YCuAgSi2 (I-4m2) by r2SCAN meta-GGA → E_above_hull 43 meV atom⁻¹, crystal binding energy relative to isolated atoms 4.53 eV per atom, total DOS at the Fermi energy 0.19 per eV per atom, band-structure Sommerfeld coefficient γ_band 2.30 mJ/(mol K²), theoretical density 6.17 g/cc
KCa3(CO3)4 (R32, no. 155) by r2SCAN meta-GGA → E_above_hull 44 meV atom⁻¹, crystal binding energy relative to isolated atoms 5.76 eV per atom, total DOS at the Fermi energy 0.57 per eV per atom, band-structure Sommerfeld coefficient γ_band 27.2 mJ/(mol K²), theoretical density 2.45 g/cc
Cu2NpO4 (C2/m, no. 12) by r2SCAN meta-GGA → E_above_hull 127 meV atom⁻¹, crystal binding energy relative to isolated atoms 5.25 eV per atom, total DOS at the Fermi energy 0.33 per eV per atom, band-structure Sommerfeld coefficient γ_band 5.39 mJ/(mol K²), theoretical density 7.92 g/cc, formation energy per atom including spin-orbit coupling -1.923 eV per atom
Sc2TaRh9 (P4/mmm, no. 123) by r2SCAN meta-GGA → E_above_hull 12 meV atom⁻¹, crystal binding energy relative to isolated atoms 6.06 eV per atom, total DOS at the Fermi energy 0.84 per eV per atom, band-structure Sommerfeld coefficient γ_band 23.8 mJ/(mol K²), theoretical density 11.28 g/cc, formation energy per atom including spin-orbit coupling -0.642 eV per atom
Mg6Zn5Al (Cmmm, no. 65) by r2SCAN meta-GGA → E_above_hull 69 meV atom⁻¹, crystal binding energy relative to isolated atoms 1.81 eV per atom, total DOS at the Fermi energy 0.31 per eV per atom, band-structure Sommerfeld coefficient γ_band 8.9 mJ/(mol K²), theoretical density 3.91 g/cc
YSc2Ni9 (R-3m, no. 166) by r2SCAN meta-GGA → E_above_hull 0.0 meV atom⁻¹, crystal binding energy relative to isolated atoms 4.91 eV per atom, total DOS at the Fermi energy 0.82 per eV per atom, band-structure Sommerfeld coefficient γ_band 23.3 mJ/(mol K²), theoretical density 7.38 g/cc
PrAuSn (P63/mmc, no. 194) by r2SCAN meta-GGA (remark: 4f levels left out) → E_above_hull 53 meV atom⁻¹, total DOS at the Fermi energy 0.35 per eV per atom, band-structure Sommerfeld coefficient γ_band 2.46 mJ/(mol K²), theoretical density 9.71 g/cc, formation energy per atom including spin-orbit coupling -0.878 eV per atom
La2RuGa2 (C2/m, no. 12) by r2SCAN meta-GGA → E_above_hull 56 meV atom⁻¹, crystal binding energy relative to isolated atoms 4.56 eV per atom, total DOS at the Fermi energy 0.45 per eV per atom, band-structure Sommerfeld coefficient γ_band 5.30 mJ/(mol K²), theoretical density 7.40 g/cc